First-principles data

Zr3Zn3O (Fd-3m) (gap: HSE06, wavelength: 193, period: 100, width: 30, height: 150) was studied in PBEsol, with independent particles, where its film's refractive index n at 193 nm equals 1.07 and its film's extinction coefficient k at 193 nm equals 2.38.